In8AlGaP4Sb6 in C2 was studied in GGA-PBEsol (remark: doubtful: it relaxed to a cell whose proportions differ from the given one's by over 8%), where its energy of mixing ΔE_mix (reference states: In4AlP2Sb3 and In4GaP2Sb3, both in space group Imm2) equals 0.340 meV/atom.